{"formula": "ordered Mg0.5Zn0.5Se", "sg": "P3m1, trigonal", "xc": "revPBE", "unit cell volume (4 atoms) [Å³]": 107.3}
{"formula": "NiOsSi", "sg": "P-62m, hexagonal", "xc": "DFT-r2SCAN", "unit cell volume [Å³]": 111.3, "number of formula units Z": 3, "volume per atom [Å³]": 12.37}
{"formula": "Mg4ZnNi3O8", "sg": "P-6m2, hexagonal", "xc": "DFT-r2SCAN", "unit cell volume [Å³]": 175.5, "number of atoms in the cell": 16}
{"formula": "InSbTe3", "sg": "Cc, monoclinic", "xc": "DFT-PBE", "unit cell volume (Z = 4) [Å³]": 769.9}